Crystal & Symmetry & Theory & Result \\
\hline
SrInF5 & C2/c & r²SCAN & isochoric heat capacity (50 K) 44.8 J/(mol K); isochoric heat capacity (100 K) 91.7 J/(mol K); isochoric heat capacity (200 K) 135.8 J/(mol K); isochoric heat capacity (298 K) 153.3 J/(mol K); isochoric heat capacity (600 K) 168.7 J/(mol K); isochoric heat capacity (1000 K) 172.2 J/(mol K) \\
CrPSeS3 & C2/m & r²SCAN+rVV10 & vibrational entropy (50 K) 13.8 J/(mol K); vibrational entropy (100 K) 45.6 J/(mol K); vibrational entropy (200 K) 108.0 J/(mol K); vibrational entropy (298 K) 156.0 J/(mol K); vibrational entropy (600 K) 252.0 J/(mol K); vibrational entropy (1000 K) 326.4 J/(mol K) \\
La4Bi3 & I-43d & r²SCAN+rVV10 & energy above hull 16 meV/atom; cohesive energy 4.64 eV/atom; states at Fermi level 0.68 per eV per atom; unenhanced Sommerfeld coefficient 11.27 mJ/(mol K²); density 8.19 g/cm³; formation energy with spin-orbit coupling -1.109 eV/atom \\
RhAsSe & P213 & r²SCAN & lowest optical phonon at the zone centre (negative if imaginary) 128.3 cm⁻¹; mean linear thermal expansion coefficient at 300 K 7.339 10⁻⁶/K; mean Grüneisen parameter at 300 K 1.471; heat capacity at constant pressure at 300 K 69.48 J/(mol K); entropy at 298.15 K 82.95 J/(mol K) \\
NdMgSi2 & I41/amd & r²SCAN & isochoric heat capacity (50 K) 20.0 J/(mol K); isochoric heat capacity (100 K) 51.2 J/(mol K); isochoric heat capacity (200 K) 80.0 J/(mol K); isochoric heat capacity (298 K) 89.6 J/(mol K); isochoric heat capacity (600 K) 97.2 J/(mol K); isochoric heat capacity (1000 K) 98.8 J/(mol K) \\
K2CuF4 & Cmce & r²SCAN & vibrational entropy (50 K) 20.3 J/(mol K); vibrational entropy (100 K) 69.3 J/(mol K); vibrational entropy (200 K) 153.3 J/(mol K); vibrational entropy (298 K) 213.5 J/(mol K); vibrational entropy (600 K) 329.0 J/(mol K); vibrational entropy (1000 K) 416.5 J/(mol K) \\
Na5UO6 & C2/m & r²SCAN & vibrational entropy (50 K) 19 J/(mol K); vibrational entropy (100 K) 71 J/(mol K); vibrational entropy (200 K) 188 J/(mol K); vibrational entropy (298 K) 283 J/(mol K); vibrational entropy (600 K) 475 J/(mol K); vibrational entropy (1000 K) 624 J/(mol K) \\
LaMgTe2 & Amm2 & r²SCAN+rVV10 & energy above hull 52 meV/atom; cohesive energy 4.15 eV/atom; states at Fermi level 0.12 per eV per atom; unenhanced Sommerfeld coefficient 1.08 mJ/(mol K²); density 5.71 g/cm³; formation energy with spin-orbit coupling -1.378 eV/atom \\
La2Ru2Ga2C & C2/m & r²SCAN & energy above hull 0.0 meV/atom; cohesive energy 5.42 eV/atom; states at Fermi level 0.44 per eV per atom; unenhanced Sommerfeld coefficient 7.21 mJ/(mol K²); density 7.49 g/cm³ \\
Fe15Pd & Pm-3m & r²SCAN & energy above hull 1 meV/atom; cohesive energy 4.65 eV/atom; states at Fermi level 0.66 per eV per atom; unenhanced Sommerfeld coefficient 24.8 mJ/(mol K²); density 8.19 g/cm³ \\
Sr2Mg3Pd4 & Cmce & r²SCAN & energy above hull 63 meV/atom; cohesive energy 3.37 eV/atom; states at Fermi level 0.33 per eV per atom; unenhanced Sommerfeld coefficient 7.02 mJ/(mol K²); density 5.90 g/cm³ \\
La12Ni5Sn & Immm & r²SCAN & energy above hull 0.0 meV/atom; cohesive energy 4.40 eV/atom; states at Fermi level 0.89 per eV per atom; unenhanced Sommerfeld coefficient 37.8 mJ/(mol K²); density 6.62 g/cm³; formation energy with spin-orbit coupling -0.308 eV/atom \\